Calculated properties

## Pr4Y11S22 (#12)
r2SCAN meta-GGA results
formation energy: -2.4 eV/atom

## AgInS2(110) [I-42d] on a Bi2TeO6(110) [Cmce] substrate
r²SCAN+rVV10 results
work per unit area to separate the interface into two free surfaces: 0.991 J/m²
smallest cross-interface atomic separation: 2.12 Å
interface dipole: 0.682 eV

## Ba7Br2Cl12 (#174)
r²SCAN+rVV10 results
ω_max: 233 cm^-1
frequency of the uppermost LO branch as q → 0: 233 cm^-1
phonon band center: 122 cm^-1
Debye temperature from the mean phonon frequency: 234 K
largest gap in the phonon spectrum: 0 cm^-1
zero-point energy: 22.7 meV/atom

## YNiB2 (#38), uniaxial [100] strain of +2.25%
r2SCAN meta-GGA results
distance from yttrium to the furthest atom in its first coordination sphere: 3.156 Å
average transverse strain: -0.366 %